Computed values

## Na2Pt8P (space group Amm2), (051) surface
DFT (r2SCAN) results
surface formation energy: 1.4 J/m2

## La6Ge2PN (space group P21/c)
r2SCAN+rVV10 results
net spin moment: 0.4 μB per atom

## Mg2ScY (space group P4/mmm)
DFT (r2SCAN) results
unscreened Drude plasma frequency ħω_p: 3.79 eV
lowest unscreened intraband plasma energy over electric-field directions: 3.64 eV
ħω of the lowest plasmon: 11.62 eV
localised surface plasmon Q factor (−ε1/ε2) for 633 nm light: 0.21
solar absorptance of an opaque sample: 43 %
fraction of daylight transmitted by a 10-nm-thick film: 29 %

## Zn2NaRbP2 (space group P-3m1), antisite Zn on the Na sublattice
DD-RSH-CAM results
donor level (0/+) above Ev: 1.27 eV
donor level (0/+) below Ec: 0.55 eV
acceptor level (−/0) above Ev: 1.28 eV
acceptor level (−/0) below Ec: 0.54 eV

## AlFe7 (space group Im-3m)
DFT (r2SCAN) results
max. atomic moment: 2.75 μB
magnetisation μ0M: 2.19 T
abs(P(EF)): 18 %
FM stabilisation energy against the most favourable competing order: 156 meV per magnetic atom

## Ga4Sr3 (space group Immm), (100) surface, 4.3 Å slab
DFT (r2SCAN) results
electron work function: 2.5 eV

## AlCo2RuC (space group P4/mmm), neutral antisite Co on the Ru sublattice, supercell size: 30 atoms, reference: pure elements
DFT (PBEsol) results
formation energy: -0.1 eV

## MoZrO4 (space group P2/c), (010) surface
r2SCAN+rVV10 results
surface formation energy: 1.5 J/m2

## Rh2NiCaC (space group P4/mmm)
DFT (r2SCAN) results
ρλ along the worst axis: 60.8 ×10⁻¹⁶ Ω m²

## GaAlP2 (space group P-4m2)
DFT (r2SCAN) results
phonon thermal conductivity κph in the direction where it is highest, from the Boltzmann equation with r2SCAN at 300 K: 57.28 W/m-K

## Zn4Cu3Ag (space group P4/mmm), neutral vacant Zn site, simulation box of 32 atoms
DFT (r2SCAN) results
mean outward relaxation of the nearest neighbours around the defect: -0.032 Å
largest displacement of a host atom: 0.123 Å

## In7N2P4As (space group R3m), uniaxially strained by -0.75% along [11-20]
DFT (PBEsol) results
lowest zone-centre optic mode frequency (negative when imaginary): 27.16 cm⁻¹